Cd2GeSiAs4 in I-4 by r2SCAN+rVV10 => cell volume 388.6 Å³, number of atoms in the cell 16, volume per atom 24.29 Å³
BaSrMg4Cu4 in Cmmm by PET-OMat-S (machine-learned potential) => volume of the unit cell 461.5 Å³, number of formula units Z 2, volume per atom 23.07 Å³
AlYLi<sub>2</sub>O<sub>4</sub> in I-42m, #121 by PET-OMAD-S (machine-learned potential) => unit cell volume 161.9 Å³, number of formula units Z 2
Sc<sub>5</sub>Ge<sub>2</sub> in P-1, #2 by r²SCAN => cell volume 1497 Å³, number of atoms in the cell 70
Sn<sub>2</sub>N<sub>2</sub>S in P6<sub>3</sub>/mmc, #194 by GGA-PBEsol (remark: doubtful) => unit cell volume 149.1 Å³, number of formula units Z 2
CrVB<sub>2</sub> in C2/m, #12 by r²SCAN => unit-cell volume (Z = 4) 137.5 Å³
LuTeH in P-6m2, #187 by r²SCAN => cell volume (3 atoms) 55.00 Å³, volume per atom 18.33 Å³
Ni<sub>4</sub>YLaSi<sub>4</sub> in Cmmm, #65 by GGA-PBEsol => cell volume 304.4 Å³, number of atoms in the cell 20, volume per atom 15.22 Å³